First-principles data

r2SCAN run on V2U2CuKO12 (space group Pc) finished: unit-cell volume = 584.6 Å³, number of atoms in the cell = 36
HSE06 run on SnCd5S4Te2 (space group P3m1) finished: unit-cell volume = 359.9 Å³, number of formula units Z = 1
PBEsol+D3 run on 2H-silver gallate (space group P63/mmc) finished: unit-cell volume (Z = 2) = 95.05 Å³
PBE run on alpha-LiFeO2-type lithium indate finished: unit-cell volume (Z = 4) = 182.1 Å³, volume per atom = 11.38 Å³
AM05 run on wittichenite Cu3BiS3 finished: unit-cell volume = 511.6 Å³, number of atoms in the cell = 28, volume per atom = 18.27 Å³
r2SCAN run on OsReSi4 (space group Cm) finished: unit-cell volume (12 atoms) = 172.6 Å³
r2SCAN+rVV10 run on SnI2 (space group C2/m) finished: unit-cell volume = 690.4 Å³, number of atoms in the cell = 18
r2SCAN run on MgCd3SeTe3 (space group P3m1) finished: unit-cell volume = 266.0 Å³, number of formula units Z = 1, volume per atom = 33.25 Å³